crystal	space group	system	functional	interstitial hydrogen's donor level below the conduction-band bottom [eV]	defect's acceptor level, above the valence-band top [eV]	defect's deepest level, from the nearer band edge [eV]
LaLuS3	Pnma, #62	hydrogen interstitial defect	r2SCAN, against HSE06's band edges	1.48	1.90	1.48